First-principles data

| Compound | Space group | Theory | Cell volume per atom [Å^3/atom] |
|---|---|---|---|
| Ce1 O4 Ti1 | P21/c | r2SCAN | 12.0 |